Computed values

[r2SCAN+rVV10] C10H10CdI2N10 (P-1): NN N–H separation = 1.01 angstrom, NN C–H separation = 1.08 angstrom, NN C–N separation = 1.32 angstrom, nearest-neighbour N–N distance = 1.36 angstrom, NN Cd–N separation = 2.25 angstrom, NN Cd–I separation = 2.73 angstrom
[DFT (r2SCAN)] monoclinic manganese cobalt gallium nitride Mn2CoGaN (#12): NN Co–N separation = 1.93 angstrom, NN Mn–N separation = 1.95 angstrom, NN Mn–Ga separation = 2.69 angstrom
[DFT (r2SCAN)] Sr3(SeO3)2I2 (C2): NN Se–O separation = 1.67 angstrom, NN Sr–O separation = 2.49 angstrom, NN Sr–I separation = 3.35 angstrom
[r2SCAN+rVV10] SrSn5Br12 (C2/m): NN Sn–Br separation = 2.99 angstrom, NN Sr–Br separation = 3.04 angstrom
[DFT (r2SCAN)] trigonal lithium rhodium selenide LiRhSe2 (#164): NN Rh–Se separation = 2.52 angstrom, NN Li–Se separation = 2.74 angstrom
[DFT (r2SCAN)] Pr3Pt4 (R-3): nearest-neighbour Pt–Pt distance = 2.91 angstrom, NN Pr–Pt separation = 2.93 angstrom
[DFT (r2SCAN)] rhombohedral sodium copper plutonium sulfide Na4CuPu3S8 (#166): NN Cu–S separation = 2.66 angstrom, NN Pu–S separation = 2.73 angstrom, NN Na–S separation = 2.86 angstrom
[DFT (r2SCAN)] Ca2PdAuAl4 (Amm2): NN Pd–Al separation = 2.56 angstrom, NN Au–Al separation = 2.61 angstrom, NN Ca–Pd separation = 2.89 angstrom, NN Ca–Au separation = 2.93 angstrom
[DFT (r2SCAN)] hexagonal Ba-Ga compound BaGa3 (#194): nearest-neighbour Ga–Ga distance = 2.76 angstrom, NN Ba–Ga separation = 3.45 angstrom
[r2SCAN+rVV10] orthorhombic yttrium nickel antimonide Y10NiSb5 (#26): NN Y–Ni separation = 2.68 angstrom, NN Y–Sb separation = 3.00 angstrom
[DFT (r2SCAN)] TiRh7 (Fm-3m): nearest-neighbour Rh–Rh distance = 2.69 angstrom, NN Ti–Rh separation = 2.69 angstrom
[DFT (r2SCAN)] tetragonal Ti-Ta-Co compound TiTaCo2 (#123): NN Ti–Co separation = 2.60 angstrom, NN Ta–Co separation = 2.65 angstrom
[r2SCAN+rVV10] hexagonal GeI2 (#186): NN Ge–I separation = 3.00 angstrom
[DFT (r2SCAN)] SrPd6Pt6 (Immm): nearest-neighbour Pt–Pt distance = 2.64 angstrom, NN Pd–Pt separation = 2.65 angstrom, nearest-neighbour Pd–Pd distance = 2.71 angstrom, NN Sr–Pd separation = 3.17 angstrom
[r2SCAN+rVV10] monoclinic lead tin chloride PbSnCl4 (#14): NN Sn–Cl separation = 2.82 angstrom, NN Pb–Cl separation = 2.88 angstrom
[DFT (r2SCAN)] monoclinic Pd8Si2Te (#12): NN Pd–Si separation = 2.38 angstrom, NN Pd–Te separation = 2.70 angstrom